Calculated properties

crystal & space group & system & functional & remark & result \\
\hline
LaPdAg4 & F-43m & - & DFT-r2SCAN & - & energy above the convex hull 70 meV/atom; cohesive energy per atom 3.50 eV atom⁻¹; N(EF) 0.68 per eV per atom; bare Sommerfeld coefficient 9.60 mJ/(mol K²); density 9.45 g/cm3 \\
Mg₆AuAl₂ & P6̄2m & - & DFT-r2SCAN & - & energy above the convex hull 34 meV/atom; cohesive energy per atom 2.49 eV atom⁻¹; N(EF) 0.38 per eV per atom; bare Sommerfeld coefficient 8.10 mJ/(mol K²); density 3.67 g/cm3; ΔEf with SOC -0.175 eV atom⁻¹ \\
LiNd₂Si₂ & P4/mbm & - & DFT-r2SCAN & - & energy above the convex hull 40 meV/atom; N(EF) 0.48 per eV per atom; bare Sommerfeld coefficient 5.70 mJ/(mol K²); density 4.88 g/cm3; M_tot (excl. 4f) 0.86 μB per formula unit \\
BaCuO₂(O₂) & P1̄ & - & DFT-r2SCAN & - & phonon entropy at 50 K 16.2 J/(mol K); phonon entropy at 100 K 48.0 J/(mol K); phonon entropy at 200 K 104.4 J/(mol K); phonon entropy at 298 K 148.2 J/(mol K); phonon entropy at 600 K 238.8 J/(mol K); phonon entropy at 1000 K 311.4 J/(mol K) \\
NbV₂Se₂S₄ & P3m1 & - & r2SCAN+rVV10 & - & energy above the convex hull 115 meV/atom; cohesive energy per atom 4.80 eV atom⁻¹; N(EF) 0.18 per eV per atom; bare Sommerfeld coefficient 3.69 mJ/(mol K²); density 4.47 g/cm3 \\
Pt₈In₂P & P4/mmm & - & r2SCAN, harmonic & - & phonon entropy at 298 K calculated with r2SCAN 441 J/(mol K); highest q = 0 phonon frequency from the analytic part of the r2SCAN dynamical matrix 320 cm⁻¹; phonon ω_min (r2SCAN, negative if imaginary, else 0) 0 cm⁻¹; lowest zone-center optical phonon frequency from r2SCAN (imaginary modes shown as negative) 44 cm⁻¹; avg. phonon freq. (DFT, r2SCAN) 129 cm⁻¹; vibrational zero-point energy at the r²SCAN level 24.1 meV/atom \\
Ta2Nb2AsP7 & P1 & - & PBEsol+DMFT & - & Sommerfeld coefficient γ 1.12 mJ/(mol K²) \\
MgZrTeO6 & P-31c & - & DFT-r2SCAN & - & isochoric heat capacity CV at T = 50 K 20.7 J/(mol K); isochoric heat capacity CV at T = 100 K 59.4 J/(mol K); isochoric heat capacity CV at T = 200 K 126.0 J/(mol K); isochoric heat capacity CV at T = 298 K 165.6 J/(mol K); isochoric heat capacity CV at T = 600 K 206.1 J/(mol K); isochoric heat capacity CV at T = 1000 K 217.8 J/(mol K) \\
NaHoS2 & R-3m & - & DFT-r2SCAN & - & isochoric heat capacity CV at T = 50 K 24.4 J/(mol K); isochoric heat capacity CV at T = 100 K 58.8 J/(mol K); isochoric heat capacity CV at T = 200 K 85.6 J/(mol K); isochoric heat capacity CV at T = 298 K 92.8 J/(mol K); isochoric heat capacity CV at T = 600 K 98.0 J/(mol K); isochoric heat capacity CV at T = 1000 K 99.2 J/(mol K) \\
Co₂Pt & Immm & - & DFT-r2SCAN & - & energy above the convex hull 71 meV/atom; cohesive energy per atom 5.10 eV atom⁻¹; N(EF) 0.98 per eV per atom; bare Sommerfeld coefficient 6.93 mJ/(mol K²); density 13.84 g/cm3; ΔEf with SOC -0.048 eV atom⁻¹ \\
Mg₂Pd₄Sn₃ & - & film with its surfaces parallel to the (001) planes, t_film ≈ 9 Å, surface ∥ parent {0001}_hex & PBEsol+DMFT & - & Sommerfeld coefficient γ 14.931 mJ/(mol K²) \\
Cr₈Co & I4/mmm & biaxially strained by +3% in the (001) plane & PBEsol+DMFT & - & Sommerfeld coefficient γ 67.149 mJ/(mol K²) \\
SrZnVF₆ & P312 & - & r2SCAN+U & - & isochoric heat capacity CV at T = 50 K 43.2 J/(mol K); isochoric heat capacity CV at T = 100 K 101.7 J/(mol K); isochoric heat capacity CV at T = 200 K 169.2 J/(mol K); isochoric heat capacity CV at T = 298 K 195.3 J/(mol K); isochoric heat capacity CV at T = 600 K 216.9 J/(mol K); isochoric heat capacity CV at T = 1000 K 221.4 J/(mol K) \\
Hf2Co3Sn2 & R3m & - & DFT-r2SCAN & - & energy above the convex hull 12 meV/atom; cohesive energy per atom 5.15 eV atom⁻¹; N(EF) 0.55 per eV per atom; bare Sommerfeld coefficient 9.03 mJ/(mol K²); density 11.07 g/cm3; ΔEf with SOC -0.379 eV atom⁻¹ \\
Hf2Pt3Zn2 & C2/m & - & DFT-r2SCAN & - & energy above the convex hull 80 meV/atom; cohesive energy per atom 5.55 eV atom⁻¹; N(EF) 0.31 per eV per atom; bare Sommerfeld coefficient 5.18 mJ/(mol K²); density 14.89 g/cm3; ΔEf with SOC -0.859 eV atom⁻¹ \\
Gd₃Bi₅O₁₂ & I4̄3m & - & DFT-r2SCAN & - & isochoric heat capacity CV at T = 50 K 114 J/(mol K); isochoric heat capacity CV at T = 100 K 224 J/(mol K); isochoric heat capacity CV at T = 200 K 354 J/(mol K); isochoric heat capacity CV at T = 298 K 416 J/(mol K); isochoric heat capacity CV at T = 600 K 474 J/(mol K); isochoric heat capacity CV at T = 1000 K 490 J/(mol K) \\
Ti3O & R32 & on the lattice of Zr3O & PBEsol+DMFT & - & Sommerfeld coefficient γ 16.348 mJ/(mol K²) \\
tungsten phosphide (WP) & P6̄m2 & - & DFT-PBEsol & - & linear CTE α_avg (300 K) 5.042 ×10⁻⁶ K⁻¹; macroscopic Grüneisen parameter at 300 K 1.534; molar heat capacity at constant pressure and 300 K 43.44 J/(mol K); entropy S at T = 298.15 K 48.00 J/(mol K) \\
Ta₄CoP & P4/mcc & - & PBEsol+DMFT & - & Sommerfeld coefficient γ 10.164 mJ/(mol K²) \\
SrPt₂AlGe & P4/nmm & - & DFT-r2SCAN & - & energy above the convex hull 78 meV/atom; cohesive energy per atom 5.09 eV atom⁻¹; N(EF) 0.54 per eV per atom; bare Sommerfeld coefficient 6.35 mJ/(mol K²); density 9.77 g/cm3; ΔEf with SOC -0.945 eV atom⁻¹ \\
Ta₂VWN₄ & P3m1 & biaxially strained by -1.2% in the (0001) plane & PBEsol+DMFT & - & Sommerfeld coefficient γ 4.808 mJ/(mol K²) \\
amorphous Co74P18Zr8 & - & - & DFT-r2SCAN & a learned potential made the glass & phonon contribution to the entropy at 300 K 3.48 k_B per atom; zero-point energy (ZPE) 39.1 meV/atom \\
ScNbCo₄ & F4̄3m & - & DFT-r2SCAN & - & energy above the convex hull 67 meV/atom; cohesive energy per atom 5.01 eV atom⁻¹; N(EF) 0.78 per eV per atom; bare Sommerfeld coefficient 11.04 mJ/(mol K²); density 7.82 g/cm3 \\
ZrMoS₄ & Pm & biaxially strained by -1.5% in the (001) plane & PBEsol+DMFT & - & Sommerfeld coefficient γ 10.272 mJ/(mol K²) \\
Sc2MnRh5B2 & P4/mbm & - & DFT-r2SCAN & - & energy above the convex hull 0.0 meV/atom; cohesive energy per atom 5.94 eV atom⁻¹; N(EF) 0.36 per eV per atom; bare Sommerfeld coefficient 8.4 mJ/(mol K²); density 8.53 g/cm3 \\
ZrCoZn & Cmcm & - & PBEsol+DMFT & - & Sommerfeld coefficient γ 5.196 mJ/(mol K²) \\
Ba2CuSbO6 & I4/mmm & - & DFT-r2SCAN & - & energy above the convex hull 51 meV/atom; cohesive energy per atom 4.77 eV atom⁻¹; N(EF) 0.07 per eV per atom; bare Sommerfeld coefficient 1.7 mJ/(mol K²); density 6.79 g/cm3; ΔEf with SOC -2.006 eV atom⁻¹ \\
TaV2B4 & Immm & - & DFT-r2SCAN & - & energy above the convex hull 10 meV/atom; cohesive energy per atom 6.86 eV atom⁻¹; N(EF) 0.37 per eV per atom; bare Sommerfeld coefficient 6.09 mJ/(mol K²); density 8.52 g/cm3; ΔEf with SOC -0.851 eV atom⁻¹ \\
LaSi₃As₅ & Cmcm & - & PET-MAD, harmonic, on a structure that the potential relaxed and DFT didn't & - & ω_upper/ω_lower of the lowest phonon gap (MLIP, 1 if none) 1.3; ZPE (MLIP) 38.5 meV/atom; vibrational contribution to the entropy at T = 298 K (ML potential) 281.7 J/(mol K) \\
titanium monotelluride (TiTe) & Pnma & - & PBEsol+DMFT & - & Sommerfeld coefficient γ 5.350 mJ/(mol K²) \\
TaMnRuAl & F4̄3m & - & DFT-r2SCAN & - & energy above the convex hull 94 meV/atom; cohesive energy per atom 5.71 eV atom⁻¹; N(EF) 0.50 per eV per atom; bare Sommerfeld coefficient 4.72 mJ/(mol K²); density 10.75 g/cm3; ΔEf with SOC -0.447 eV atom⁻¹ \\
Ba3Pb2SbO9 & P-1 & - & DFT-r2SCAN & - & energy above the convex hull 0.0 meV/atom; cohesive energy per atom 4.75 eV atom⁻¹; N(EF) 0.08 per eV per atom; bare Sommerfeld coefficient 2.9 mJ/(mol K²); density 7.77 g/cm3; ΔEf with SOC -2.053 eV atom⁻¹ \\